Computed values

r2SCAN meta-GGA gives Zr₃₀BeIn₄CBi₁₈ in P31m a cell volume V of 1220 Å³ and a number of formula units Z of 1.
GGA-PBE gives AlMnPt₂ in I4/mmm a cell volume V of 118.7 Å³ and a number of atoms in the cell of 8.
DFT-LDA gives chalcopyrite InAuTe₂ a cell volume V (Z = 4) of 520.1 Å³.
GGA-PBEsol gives CsCl-type YAl a cell volume V of 45.28 Å³ and a number of atoms in the cell of 2.
r2SCAN meta-GGA gives Bi₁₃O₂₀ in I23 a cell volume V of 1100 Å³, a number of atoms in the cell of 66 and a volume per atom of 16.66 Å³.
DFT-LDA predicts that Mg₃As₂ in C2/m has a cell volume V (10 atoms) of 203.6 Å³.
PET-MAD-S 1.6 (machine-learned potential) predicts that ZnMgSe₂ in Pmn2₁ has a cell volume V of 195.8 Å³ and a number of formula units Z of 2.
GGA-PBE gives InSc₅N₆ in C2/m a cell volume V of 282.9 Å³ and a number of atoms in the cell of 24.